| crystal | symmetry | case | functional | remark | result |
|---|---|---|---|---|---|
| Fe2PdO5 | C2/c | at 300 K | r2SCAN+U | - | a-axis lattice thermal conductivity of a single 100 nm grain 5.3 W/m·K; κL ∥ b (within one 100 nm grain) 6.6 W/m·K; lattice thermal conductivity along the c axis within a single 100 nm grain 6.7 W/m·K |
| IrBe2 | Cmcm, #63 | - | r2SCAN | - | E_f -0.61 eV/atom |
| amorphous CaSiAlON (17.6 at.% Ca, 16.7 at.% Si, 9.7 at.% Al, 37.6 at.% O and 18.5 at.% N) | - | - | r2SCAN+rVV10 | a learned potential made the glass | harmonic vibrational heat capacity per unit mass at 100 K 0.262 J g⁻¹ K⁻¹; harmonic vibrational heat capacity per unit mass at 150 K 0.419 J g⁻¹ K⁻¹; harmonic vibrational heat capacity per unit mass at 200 K 0.546 J g⁻¹ K⁻¹; harmonic vibrational heat capacity per unit mass at 250 K 0.647 J g⁻¹ K⁻¹; harmonic vibrational heat capacity per unit mass at room temperature 0.727 J g⁻¹ K⁻¹; harmonic vibrational heat capacity per unit mass at 400 K 0.840 J g⁻¹ K⁻¹ |
| K2FePt2O6 | C2/m, #12 | - | HSE06 | - | magnitude of the largest Fe magnetic moment within atomic spheres 3.50 μB |
| Li5AuO4 | C2/m, #12 | - | r2SCAN | - | electron band mass 1.20 mₑ |
| RuBrCl2 | Ama2, #40 | - | r2SCAN+rVV10 | - | total magnetic moment per atom 0.09 μ_B/atom |
| NbRuP | Pnma, #62 | hole transport | r2SCAN with spin–orbit coupling | The undoped crystal's own electrons and holes change the coefficient by 10 μV/K or more up to 10²¹ per cm³ at 300 K, up to 10²¹ at 600 K and up to 10²¹ at 900 K, and the second set's often at heavier doping and lower temperature too. Those values, of which some even have their sign reversed, hang on the overlap, and on giving electrons and holes the same relaxation time. r2SCAN can close a real gap. HSE06 gives these bands no gap | Seebeck coefficient at 600 K and a carrier concentration of 1e+18 cm⁻³ -9 uV/K; Seebeck coefficient at 600 K and a carrier concentration of 1e+19 cm⁻³ -9 uV/K; Seebeck coefficient at 600 K and a carrier concentration of 1e+20 cm⁻³ -8 uV/K; Seebeck coefficient at 600 K and a carrier concentration of 1e+21 cm⁻³ -1 uV/K |
| La2Ni3 | Cmce, #64 | - | r2SCAN | - | La 5d partial density of states at the Fermi level per eV per La atom 0.91; La 4f partial density of states at the Fermi level per eV per La atom 0.084; Ni 3d partial density of states at the Fermi level per eV per Ni atom 0.50 |
| rock-salt ErSb | Fm-3m | - | r2SCAN with spin–orbit coupling | The undoped crystal's own electrons and holes change the coefficient by 10 μV/K or more up to 10²¹ per cm³ at 300 K, up to 10²¹ at 600 K and up to 10²¹ at 900 K, and the second set's often at heavier doping and lower temperature too. Those values, of which some even have their sign reversed, hang on the overlap, and on giving electrons and holes the same relaxation time. r2SCAN can close a real gap. In the DFT code and without spin-orbit coupling, HSE06 gives these bands no gap | S (undoped, τ ∝ 1/DOS, 300 K) -4 uV/K; S (undoped, τ ∝ 1/DOS, 600 K) -6 uV/K; S (undoped, τ ∝ 1/DOS, 900 K) -8 uV/K |
| CaMg2Bi2(10-11) surface | P-3m1, #164 | Mg-terminated, with Bi beneath | r2SCAN+rVV10 | - | surface energy σ 0.52 J m⁻² |
| Hg3(BH4)2Te2 | C2 | - | r2SCANh | - | calculated minimum direct band gap 3.37 eV; density 5.95 g cm⁻³; energy relative to the most stable decomposition products 90 meV/atom |
| MgMn2V4O12 | C2 | - | r2SCAN+U | - | maximum local spin magnetic moment μ_spin within a sphere 4.19 μB |
| CsS3 | P-1, #2 | - | r2SCAN | - | total magnetic moment per atom 0.00 μ_B/atom |
| C13H22N2O2 | P-1, #2 | - | r2SCAN+rVV10 | - | electron band mass 3.50 mₑ |
| HfTiNbGa | P4mm, #99 | - | LDA | - | mean density of states in a window of roughly ±0.2 eV centred on EF 0.974 states/eV per atom; average Fermi velocity 3.402 10⁵ m/s |
| Ta8Pt | I4/mmm, #139 | - | r2SCAN+SOC | - | calculated energy gap 0.00 eV |
| SbS2 | P-3m1 | - | r2SCAN+rVV10 | - | energy per unit area required to peel a layer from the bulk 21.4 meV/Å²; exfoliation energy E_exf (dispersion term omitted) 4.7 meV/Å² |
| MgInGa | Amm2, #38 | - | r2SCAN | - | E_f -0.05 eV/atom |
| AlN | - | C dopant on a N site paired with a Be dopant on an Al site (CN–BeAl) | PBE0 | - | (-/0) level relative to the valence band maximum 2.13 eV; (2-/-) level relative to the valence band maximum 3.28 eV |
| La2Ni4CuSb3 | P-4m2, #115 | - | r2SCAN | - | La 5d partial density of states at the Fermi level per eV per La atom 0.55; La 4f partial density of states at the Fermi level per eV per La atom 0.073; Ni 3d partial density of states at the Fermi level per eV per Ni atom 0.50; Cu 3d partial density of states at the Fermi level per eV per Cu atom 0.093; Sb 5s partial density of states at the Fermi level per eV per Sb atom 0.015; Sb 5p partial density of states at the Fermi level per eV per Sb atom 0.26 |
| Ba3LaS4 | Cmmm, #65 | - | r2SCAN+rVV10 | - | electric field gradient Vzz at La 2.76 ×10²¹ V/m²; (Vxx − Vyy)/Vzz at the La site 0.50; La quadrupolar coupling constant CQ (absolute value) 13.7 MHz; highest nuclear quadrupole resonance frequency of lanthanum 2.87 MHz |
| WSi2(001) on top of Ca2ZnN2(001) | - | - | r2SCAN+rVV10 | this method failed a lab check: work of separation | W_sep 1.25 J m⁻² |
| Hg2Ge2As3P | C2, #5 | calculated at 600 K | r2SCAN+rVV10 | - | median mean free path of heat carriers 4.9 nm; thermal-conductivity-weighted median phonon group velocity 1.8 km s⁻¹; median phonon scattering time for heat-carrying modes 3.4 ps |
| Rb6Au2Se | Immm | (100) surface | r2SCAN+rVV10 | - | vacuum work function 2.09 eV |